First-principles data

* Rb2PbO3 in Cmc21, No. 36, electrons as charge carriers: r2SCAN+SOC peak thermoelectric power factor per relaxation time at 300 K 2.9 ×10¹⁰ W/(m K² s), peak thermoelectric power factor per relaxation time at 600 K 7.8 ×10¹⁰ W/(m K² s), peak thermoelectric power factor per relaxation time at 900 K 13 ×10¹⁰ W/(m K² s)
* La3YO6 in Ia-3, No. 206, hole transport: r2SCAN+SOC peak thermoelectric power factor per relaxation time at 300 K 3.7 ×10¹⁰ W/(m K² s), peak thermoelectric power factor per relaxation time at 600 K 6.1 ×10¹⁰ W/(m K² s), peak thermoelectric power factor per relaxation time at 900 K 7.6 ×10¹⁰ W/(m K² s)